| Crystal | Method | Remark | Result |
|---|---|---|---|
| junction between AlP and In0.0625Al0.5625Ga0.375P (substrate: Al0.5Ga0.5P(001)) | HSE06 + spin-orbit coupling | - | conduction band discontinuity ΔEc (positive if higher in In0.0625Al0.5625Ga0.375P) 0.259 eV; valence band discontinuity ΔEv (positive if higher in AlP) -0.296 eV; calculated bandgap of AlP 2.23 eV; calculated bandgap of In0.0625Al0.5625Ga0.375P 2.19 eV |
| junction between AlxGa1−xSb (x = 0.4375) and InxAl1−xAs (x = 0.75) (substrate: InAs(001)) | HSE06 + spin-orbit coupling | - | conduction band discontinuity ΔEc (positive if higher in In0.75Al0.25As) -0.944 eV; valence band discontinuity ΔEv (positive if higher in Al0.4375Ga0.5625Sb) 0.504 eV; calculated bandgap of Al0.4375Ga0.5625Sb 1.113 eV; calculated bandgap of In0.75Al0.25As 0.674 eV |
| junction between In0.375Ga0.625As0.8125P0.1875 and AlxGa1−xAs (x = 0.3125) (substrate: GaAs(001)) | HSE06 + spin-orbit coupling | - | conduction band discontinuity ΔEc (positive if higher in Al0.3125Ga0.6875As) 0.465 eV; valence band discontinuity ΔEv (positive if higher in In0.375Ga0.625As0.8125P0.1875) 0.215 eV; calculated bandgap of In0.375Ga0.625As0.8125P0.1875 1.04 eV; calculated bandgap of Al0.3125Ga0.6875As 1.72 eV |
| Ca0.5Pb0.5SnO3/SrZrO3 on PrScO3(001) | a dielectric-dependent hybrid + spin-orbit coupling | this method failed a lab check: barrier for electrons | conduction band discontinuity ΔEc (positive if higher in SrZrO3) 1.398 eV |